{"formula": "lead aluminum niobium oxide (Pb2AlNbO6)", "sg": "Fm-3m", "xc": "HSE06", "unit-cell volume [Å³]": 479.5, "number of formula units Z": 4, "volume per atom [Å³]": 11.99}
{"formula": "Ti6In6P2N", "sg": "C2/m", "xc": "PET-OMAD-S (machine-learned potential)", "unit cell volume (30 atoms) [Å³]": 551.2}
{"formula": "Cs2GeF2Br2Cl2", "sg": "Fmmm", "xc": "r²SCAN", "unit cell volume [Å³]": 1082, "number of formula units Z": 4}
{"formula": "Mg-Ir-Sn compound MgIrSn4", "sg": "P4/nbm", "xc": "r²SCAN", "cell volume V (12 atoms) [Å³]": 262.7, "volume per atom [Å³]": 21.89}
{"formula": "B6C", "sg": "R-3m", "xc": "r²SCAN", "unit cell volume (hexagonal axes, Z = 6) [Å³]": 325.1}
{"formula": "CuMg30BSe32", "sg": "P-43m", "xc": "HSEsol", "volume of the conventional unit cell [Å³]": 1619, "number of formula units Z": 1}
{"formula": "AlSi7P2", "sg": "P-3m1", "xc": "rev-vdW-DF2", "unit cell volume (20 atoms) [Å³]": 409.6}
{"formula": "sodium niobium oxide (Na2Nb4O11)", "sg": "P1", "xc": "r²SCAN", "unit cell volume (Z = 1) [Å³]": 207.4, "volume per atom [Å³]": 12.20}
{"formula": "In3Al2PAs4", "sg": "R3m", "xc": "HSE06", "cell volume V (hexagonal axes, 30 atoms) [Å³]": 768.9}
{"formula": "Ga4NAs2Sb", "sg": "I-42m", "xc": "PET-OMat-S (machine-learned potential)", "unit-cell volume [Å³]": 338.9, "number of formula units Z": 2}
{"formula": "barium lead tin telluride (BaPb2SnTe4)", "sg": "P4/mmm", "xc": "MACE-MPA-0 (machine-learned potential)", "unit cell volume [Å³]": 296.5, "number of formula units Z": 1}
{"formula": "cuprostibite (dicopper antimonide)", "xc": "PET-OMat-S (machine-learned potential)", "volume of the unit cell [Å³]": 98.77, "number of formula units Z": 2, "volume per atom [Å³]": 16.46}
{"formula": "In6C3TeS2", "sg": "Cm", "xc": "revPBE+D3(BJ)", "cell volume V [Å³]": 528.6, "number of atoms in the cell": 24}
{"formula": "In4SbAs3", "sg": "P-43m", "xc": "PBE", "volume of the unit cell [Å³]": 250.3, "number of formula units Z": 1}
{"formula": "potassium thiocyanate (KSCN)", "sg": "Ima2", "xc": "r²SCAN", "cell volume [Å³]": 351.2, "number of formula units Z": 4, "volume per atom [Å³]": 21.95}
{"formula": "Ti-Ru compound Ti3Ru", "sg": "Fm-3m", "xc": "BEEF-vdW", "unit cell volume [Å³]": 252.4, "number of atoms in the cell": 16}
{"formula": "TcO2", "sg": "I41/amd", "xc": "PBEsol", "volume of the unit cell (12 atoms) [Å³]": 145.5, "volume per atom [Å³]": 12.12}
{"formula": "titanium monosulfide (TiS)", "sg": "P-6m2", "xc": "r²SCAN", "unit cell volume [Å³]": 29.66, "number of formula units Z": 1}
{"formula": "barium lead fluoride (BaPbF4)", "sg": "P4/nmm", "xc": "PET-MAD-S 1.6+D3(BJ) (machine-learned potential)", "unit cell volume (Z = 2) [Å³]": 207.8}
{"formula": "beryllium phosphide (Be3P2)", "sg": "Pn-3m", "xc": "r2SCAN+rVV10", "conventional cell volume [Å³]": 130.4, "number of formula units Z": 2}
{"formula": "sodium cadmium iridium hydride (NaCdIrH6)", "sg": "F-43m", "xc": "BLYP+D3(BJ)+SOC", "unit-cell volume (Z = 4) [Å³]": 323.1}
{"formula": "GeBi2Te4", "sg": "R-3m", "xc": "rev-vdW-DF2", "unit cell volume (hexagonal axes, Z = 3) [Å³]": 680.9}
{"formula": "beryllium cadmium telluride (BeCd2Te3)", "sg": "Cc", "xc": "HSE06", "unit cell volume (Z = 4) [Å³]": 726.6}
{"formula": "Ag-Au-Cu-Sn compound AgAuCu2Sn8", "sg": "I4/mmm", "xc": "r²SCAN", "cell volume [Å³]": 572.2, "number of formula units Z": 2}